First-principles data

Task: estimate the HSE06 + spin-orbit coupling result for holes in Cs4Mg3H10 [Cmce].
Answer: thermopower S with 1e+18 carriers/cm³ at 300 K 655 μV/K, thermopower S with 1e+19 carriers/cm³ at 300 K 458 μV/K, thermopower S with 1e+20 carriers/cm³ at 300 K 264 μV/K and thermopower S with 1e+21 carriers/cm³ at 300 K 99 μV/K

Q: What does HSE06 + spin-orbit coupling give for hole transport in Li$_3$Zn$_2$Sn$_4$ [P6$_3$/mmc, No. 194]?
A: The thermopower S with 1e+21 carriers/cm³ at 300 K is 10 μV/K.

Task: estimate the r2SCAN + spin-orbit coupling result for conduction-band electrons in LiAlCl$_4$ [P2$_1$/c, No. 14].
Answer: thermopower S with 1e+18 carriers/cm³ at 300 K -403 μV/K, thermopower S with 1e+19 carriers/cm³ at 300 K -212 μV/K and thermopower S with 1e+20 carriers/cm³ at 300 K -69 μV/K

Q: What does r2SCAN + spin-orbit coupling give for conduction-band electrons in MgB$_9$N [R$\bar{3}$m, No. 166]?
A: The thermopower S with 1e+18 carriers/cm³ at 300 K is -487 μV/K, the thermopower S with 1e+19 carriers/cm³ at 300 K is -292 μV/K, the thermopower S with 1e+20 carriers/cm³ at 300 K is -120 μV/K and the thermopower S with 1e+21 carriers/cm³ at 300 K is -42 μV/K.

Q: What does r2SCAN + spin-orbit coupling give for electrons in Ge3Te2Se [Pmmn] (remark: The undoped crystal's own electrons and holes change the coefficient by 10 μV/K or more up to 10¹⁸ per cm³ at 300 K, up to 10¹⁹ at 600 K and up to 10²⁰ at 900 K, and the second set's often at heavier doping and lower temperature too. Those values, of which some even have their sign reversed, hang on the gap, and on giving electrons and holes the same relaxation time. r2SCAN usually makes a gap too narrow. HSE06 gives these bands a gap of 0.44 eV)?
A: The thermopower S with 1e+20 carriers/cm³ at 300 K is -158 μV/K and the thermopower S with 1e+21 carriers/cm³ at 300 K is -71 μV/K.

Task: estimate the r2SCAN + spin-orbit coupling result for electrons in Zn2TeS [Cm].
Answer: thermopower S with 1e+18 carriers/cm³ at 300 K -259 μV/K, thermopower S with 1e+19 carriers/cm³ at 300 K -98 μV/K and thermopower S with 1e+20 carriers/cm³ at 300 K -28 μV/K

Task: estimate the r2SCAN + spin-orbit coupling result for hole transport in Ba$_2$BiNbO$_6$ [R$\bar{3}$, No. 148].
Answer: thermopower S with 1e+18 carriers/cm³ at 300 K 492 μV/K, thermopower S with 1e+19 carriers/cm³ at 300 K 300 μV/K, thermopower S with 1e+20 carriers/cm³ at 300 K 131 μV/K and thermopower S with 1e+21 carriers/cm³ at 300 K 43 μV/K

Q: What does HSE06 + spin-orbit coupling give for holes in Cd(CH4N2S)2(SCN)2 [P-1] (remark: The holes are so heavy that they may hop rather than move in bands, which the calculation assumes)?
A: The thermopower S with 1e+18 carriers/cm³ at 300 K is 753 μV/K, the thermopower S with 1e+19 carriers/cm³ at 300 K is 555 μV/K, the thermopower S with 1e+20 carriers/cm³ at 300 K is 358 μV/K and the thermopower S with 1e+21 carriers/cm³ at 300 K is 168 μV/K.

Task: estimate the r2SCAN + spin-orbit coupling result for conduction-band electrons in chalcopyrite AgGaSe$_2$.
Answer: thermopower S with 1e+18 carriers/cm³ at 300 K -209 μV/K and thermopower S with 1e+19 carriers/cm³ at 300 K -70 μV/K

Task: estimate the HSE06 result for conduction-band electrons in TmNbO$_4$ [C2/c, No. 15].
Answer: thermopower S with 1e+18 carriers/cm³ at 300 K -663 μV/K, thermopower S with 1e+19 carriers/cm³ at 300 K -465 μV/K, thermopower S with 1e+20 carriers/cm³ at 300 K -273 μV/K and thermopower S with 1e+21 carriers/cm³ at 300 K -119 μV/K

Q: What does HSE06 + spin-orbit coupling give for holes in CaMgGe [Pnma]?
A: The thermopower S with 1e+18 carriers/cm³ at 300 K is 336 μV/K, the thermopower S with 1e+19 carriers/cm³ at 300 K is 162 μV/K, the thermopower S with 1e+20 carriers/cm³ at 300 K is 72 μV/K and the thermopower S with 1e+21 carriers/cm³ at 300 K is 37 μV/K.

Task: estimate the r2SCAN + spin-orbit coupling result for holes in Ba2InAsS5 [Cmc21].
Answer: thermopower S with 1e+18 carriers/cm³ at 300 K 599 μV/K, thermopower S with 1e+19 carriers/cm³ at 300 K 401 μV/K, thermopower S with 1e+20 carriers/cm³ at 300 K 205 μV/K and thermopower S with 1e+21 carriers/cm³ at 300 K 41 μV/K

Q: What does r2SCAN + spin-orbit coupling give for holes in Ca2Ta2O7 [Fd-3m]?
A: The thermopower S with 1e+18 carriers/cm³ at 300 K is 697 μV/K, the thermopower S with 1e+19 carriers/cm³ at 300 K is 499 μV/K, the thermopower S with 1e+20 carriers/cm³ at 300 K is 304 μV/K and the thermopower S with 1e+21 carriers/cm³ at 300 K is 132 μV/K.

Q: What does r2SCAN + spin-orbit coupling give for conduction-band electrons in alpha-As$_2$Te$_3$ [C2/m, No. 12] (remark: The undoped crystal's own electrons and holes change the coefficient by 10 μV/K or more up to 10¹⁸ per cm³ at 600 K and up to 10¹⁹ at 900 K, and the second set's often at heavier doping and lower temperature too. Those values hang on the gap, and on giving electrons and holes the same relaxation time. r2SCAN usually makes a gap too narrow. HSE06 gives these bands a gap of 0.58 eV)?
A: The thermopower S with 1e+18 carriers/cm³ at 300 K is -379 μV/K, the thermopower S with 1e+19 carriers/cm³ at 300 K is -208 μV/K, the thermopower S with 1e+20 carriers/cm³ at 300 K is -102 μV/K and the thermopower S with 1e+21 carriers/cm³ at 300 K is -37 μV/K.

Task: estimate the r2SCAN + spin-orbit coupling result for hole transport in Pb$_3$TiO$_6$ [Cmc2$_1$, No. 36] (remark: The undoped crystal's own electrons and holes change the coefficient by 10 μV/K or more up to 10¹⁸ per cm³ at 900 K, and the second set's often at heavier doping and lower temperature too. Those values hang on the gap, and on giving electrons and holes the same relaxation time. r2SCAN usually makes a gap too narrow. HSE06 gives these bands a gap of 1.93 eV).
Answer: thermopower S with 1e+18 carriers/cm³ at 300 K 648 μV/K, thermopower S with 1e+19 carriers/cm³ at 300 K 450 μV/K, thermopower S with 1e+20 carriers/cm³ at 300 K 252 μV/K and thermopower S with 1e+21 carriers/cm³ at 300 K 69 μV/K

Task: estimate the HSE06 + spin-orbit coupling result for hole transport in CaC$_2$O$_4$ [Pmna, No. 53] (remark: The holes are so heavy that they may hop rather than move in bands, which the calculation assumes).
Answer: thermopower S with 1e+18 carriers/cm³ at 300 K 746 μV/K, thermopower S with 1e+19 carriers/cm³ at 300 K 548 μV/K, thermopower S with 1e+20 carriers/cm³ at 300 K 350 μV/K and thermopower S with 1e+21 carriers/cm³ at 300 K 153 μV/K

Q: What does r2SCAN + spin-orbit coupling give for hole transport in BiAsO$_4$ [I4$_1$/a, No. 88]?
A: The thermopower S with 1e+18 carriers/cm³ at 300 K is 634 μV/K, the thermopower S with 1e+19 carriers/cm³ at 300 K is 437 μV/K, the thermopower S with 1e+20 carriers/cm³ at 300 K is 245 μV/K and the thermopower S with 1e+21 carriers/cm³ at 300 K is 92 μV/K.

Q: What does HSE06 + spin-orbit coupling give for conduction-band electrons in Sr$_2$AlSiP [P2$_1$/m, No. 11]?
A: The thermopower S with 1e+18 carriers/cm³ at 300 K is -544 μV/K, the thermopower S with 1e+19 carriers/cm³ at 300 K is -347 μV/K, the thermopower S with 1e+20 carriers/cm³ at 300 K is -163 μV/K and the thermopower S with 1e+21 carriers/cm³ at 300 K is -41 μV/K.

Q: What does r2SCAN + spin-orbit coupling give for hole transport in CaAl$_2$As$_2$O$_7$ [R32, No. 155] (remark: The holes are so heavy that they may hop rather than move in bands, which the calculation assumes)?
A: The thermopower S with 1e+18 carriers/cm³ at 300 K is 821 μV/K, the thermopower S with 1e+19 carriers/cm³ at 300 K is 622 μV/K, the thermopower S with 1e+20 carriers/cm³ at 300 K is 424 μV/K and the thermopower S with 1e+21 carriers/cm³ at 300 K is 227 μV/K.

Q: What does r2SCAN + spin-orbit coupling give for hole transport in BaCuAs [P6$_3$/mmc, No. 194] (remark: The undoped crystal's own electrons and holes change the coefficient by 10 μV/K or more up to 10²⁰ per cm³ at 300 K, up to 10²⁰ at 600 K and up to 10²⁰ at 900 K, and the second set's often at heavier doping and lower temperature too. Those values, of which some even have their sign reversed, hang on the overlap, and on giving electrons and holes the same relaxation time. r2SCAN can close a real gap. HSE06 gives these bands a gap of 0.10 eV)?
A: The thermopower S with 1e+18 carriers/cm³ at 300 K is -2 μV/K, the thermopower S with 1e+19 carriers/cm³ at 300 K is 0 μV/K, the thermopower S with 1e+20 carriers/cm³ at 300 K is 18 μV/K and the thermopower S with 1e+21 carriers/cm³ at 300 K is 20 μV/K.

Q: What does r2SCAN + spin-orbit coupling give for conduction-band electrons in CsTeF$_5$ [Pnma, No. 62]?
A: The thermopower S with 1e+18 carriers/cm³ at 300 K is -507 μV/K, the thermopower S with 1e+19 carriers/cm³ at 300 K is -311 μV/K and the thermopower S with 1e+20 carriers/cm³ at 300 K is -134 μV/K.

Q: What does r2SCAN + spin-orbit coupling give for holes in Ga4TiO8 [C2/m] (remark: The holes are so heavy that they may hop rather than move in bands, which the calculation assumes)?
A: The thermopower S with 1e+18 carriers/cm³ at 300 K is 710 μV/K, the thermopower S with 1e+19 carriers/cm³ at 300 K is 512 μV/K, the thermopower S with 1e+20 carriers/cm³ at 300 K is 316 μV/K and the thermopower S with 1e+21 carriers/cm³ at 300 K is 135 μV/K.

Q: What does r2SCAN + spin-orbit coupling give for hole transport in TlHoS$_2$ [R$\bar{3}$m, No. 166]?
A: The thermopower S with 1e+18 carriers/cm³ at 300 K is 376 μV/K, the thermopower S with 1e+19 carriers/cm³ at 300 K is 188 μV/K and the thermopower S with 1e+20 carriers/cm³ at 300 K is 58 μV/K.

Task: estimate the r2SCAN + spin-orbit coupling result for conduction-band electrons in Rb$_2$LiAsO$_4$ [Cmc2$_1$, No. 36].
Answer: thermopower S with 1e+18 carriers/cm³ at 300 K -395 μV/K, thermopower S with 1e+19 carriers/cm³ at 300 K -205 μV/K and thermopower S with 1e+20 carriers/cm³ at 300 K -64 μV/K

Task: estimate the HSE06 + spin-orbit coupling result for hole transport in BaY$_2$S$_4$ [Pnma, No. 62].
Answer: thermopower S with 1e+18 carriers/cm³ at 300 K 505 μV/K, thermopower S with 1e+19 carriers/cm³ at 300 K 309 μV/K, thermopower S with 1e+20 carriers/cm³ at 300 K 132 μV/K and thermopower S with 1e+21 carriers/cm³ at 300 K 41 μV/K

Q: What does r2SCAN + spin-orbit coupling give for hole transport in Al$_3$O$_3$(PO$_4$) [R3m, No. 160]?
A: The thermopower S with 1e+18 carriers/cm³ at 300 K is 733 μV/K, the thermopower S with 1e+19 carriers/cm³ at 300 K is 535 μV/K, the thermopower S with 1e+20 carriers/cm³ at 300 K is 338 μV/K and the thermopower S with 1e+21 carriers/cm³ at 300 K is 155 μV/K.

Task: estimate the HSE06 + spin-orbit coupling result for hole transport in defect chalcopyrite HgGa$_2$S$_4$.
Answer: thermopower S with 1e+18 carriers/cm³ at 300 K 642 μV/K, thermopower S with 1e+19 carriers/cm³ at 300 K 445 μV/K, thermopower S with 1e+20 carriers/cm³ at 300 K 261 μV/K and thermopower S with 1e+21 carriers/cm³ at 300 K 111 μV/K

Task: estimate the HSE06 + spin-orbit coupling result for hole transport in ordered Ga$_{0.75}$Al$_{0.25}$P [I$\bar{4}$2m, No. 121].
Answer: thermopower S with 1e+18 carriers/cm³ at 300 K 527 μV/K, thermopower S with 1e+19 carriers/cm³ at 300 K 333 μV/K, thermopower S with 1e+20 carriers/cm³ at 300 K 162 μV/K and thermopower S with 1e+21 carriers/cm³ at 300 K 46 μV/K

Task: estimate the HSE06 + spin-orbit coupling result for hole transport in ZnBeSi$_2$N$_4$ [I$\bar{4}$, No. 82].
Answer: thermopower S with 1e+18 carriers/cm³ at 300 K 708 μV/K, thermopower S with 1e+19 carriers/cm³ at 300 K 510 μV/K, thermopower S with 1e+20 carriers/cm³ at 300 K 317 μV/K and thermopower S with 1e+21 carriers/cm³ at 300 K 160 μV/K

Task: estimate the HSE06 + spin-orbit coupling result for electrons in LaSbF8 [P21/m].
Answer: thermopower S with 1e+18 carriers/cm³ at 300 K -488 μV/K, thermopower S with 1e+19 carriers/cm³ at 300 K -292 μV/K, thermopower S with 1e+20 carriers/cm³ at 300 K -120 μV/K and thermopower S with 1e+21 carriers/cm³ at 300 K -31 μV/K

Task: estimate the r2SCAN + spin-orbit coupling result for conduction-band electrons in AgAsO$_3$ [C2/m, No. 12] (remark: The undoped crystal's own electrons and holes change the coefficient by 10 μV/K or more up to 10¹⁸ per cm³ at 900 K, and the second set's often at heavier doping and lower temperature too. Those values hang on the gap, and on giving electrons and holes the same relaxation time. r2SCAN usually makes a gap too narrow. HSE06 gives these bands a gap of 1.97 eV).
Answer: thermopower S with 1e+18 carriers/cm³ at 300 K -336 μV/K, thermopower S with 1e+19 carriers/cm³ at 300 K -154 μV/K and thermopower S with 1e+20 carriers/cm³ at 300 K -43 μV/K

Q: What does r2SCAN + spin-orbit coupling give for hole transport in ordered Ge$_{0.125}$Si$_{0.875}$O$_2$ [P3$_1$21, No. 152] (remark: The holes are so heavy that they may hop rather than move in bands, which the calculation assumes)?
A: The thermopower S with 1e+18 carriers/cm³ at 300 K is 758 μV/K, the thermopower S with 1e+19 carriers/cm³ at 300 K is 560 μV/K, the thermopower S with 1e+20 carriers/cm³ at 300 K is 363 μV/K and the thermopower S with 1e+21 carriers/cm³ at 300 K is 177 μV/K.